K3Na3CaI8 (space group R-3m) by r2SCAN+rVV10 -> potassium 3p occupation number per atom 6.0, K 3p-band center vs. VBM (occupied states) -12.46 eV, iodine 5p occupation number per atom 5.7, I 5p-band center vs. VBM (occupied states) -0.86 eV
As2FeO8Sc (space group No. 119) by r2SCAN+U -> iron 3d occupation number per atom 5.6, Fe 3d-band center vs. VBM (occupied states) -5.85 eV, scandium 3d occupation number per atom 1.1, Sc 3d-band center vs. VBM (occupied states) -2.74 eV, arsenic 4s occupation number per atom 0.5, As 4s-band center vs. VBM (occupied states) -8.33 eV
Y2Ag3SbSe6 (space group C2/m) by r2SCAN meta-GGA -> silver 4d occupation number per atom 9.9, Ag 4d-band center vs. VBM (occupied states) -3.65 eV, yttrium 4d occupation number per atom 1.8, antimony 5s occupation number per atom 1.9, Sb 5s-band center vs. VBM (occupied states) -8.54 eV, antimony 5p occupation number per atom 2.4
Ag4Al3Sr2Zn (space group No. 115) by r2SCAN meta-GGA -> silver 4d occupation number per atom 9.8, mean energy of the filled silver 4d states measured from the Fermi level -5.42 eV, zinc 3d occupation number per atom 10, mean energy of the filled zinc 3d states measured from the Fermi level -7.52 eV, aluminum 3p occupation number per atom 2.8, mean energy of the filled aluminum 3p states measured from the Fermi level -2.23 eV
AsBr3Ca6N2 (space group No. 12) by r2SCAN meta-GGA -> arsenic 4s occupation number per atom 1.7, As 4s-band center vs. VBM (occupied states) -8.83 eV, arsenic 4p occupation number per atom 5.0, As 4p-band center vs. VBM (occupied states) -0.56 eV, nitrogen 2p occupation number per atom 4.9, N 2p-band center vs. VBM (occupied states) -0.80 eV
CHF2KO4S2 (space group No. 14) by r2SCAN+rVV10 -> sulfur 3p occupation number per atom 1.5, S 3p-band center vs. VBM (occupied states) -7.35 eV, oxygen 2p occupation number per atom 4.8, O 2p-band center vs. VBM (occupied states) -3.50 eV, fluorine 2p occupation number per atom 5.4, F 2p-band center vs. VBM (occupied states) -5.43 eV
Bi2Ir (space group No. 14) by r2SCAN+rVV10 -> iridium 5d occupation number per atom 8.2, mean energy of the filled iridium 5d states measured from the Fermi level -2.79 eV, bismuth 6s occupation number per atom 1.8, mean energy of the filled bismuth 6s states measured from the Fermi level -11.24 eV, bismuth 6p occupation number per atom 3.1, mean energy of the filled bismuth 6p states measured from the Fermi level -3.29 eV
CdMgTe2 (space group No. 26) by r2SCAN+rVV10 -> cadmium 4d occupation number per atom 10, Cd 4d-band center vs. VBM (occupied states) -8.00 eV, tellurium 5s occupation number per atom 1.9, Te 5s-band center vs. VBM (occupied states) -10.42 eV, tellurium 5p occupation number per atom 5.2, Te 5p-band center vs. VBM (occupied states) -1.69 eV